Simulation summary

When a GaSe/In2Se3-tet heterobilayer is calculated with HSE06 with r²SCAN's spin-orbit shift, the computed band gap of In2Se3-tet is 1.50 eV and the computed band gap of GaSe is 2.98 eV.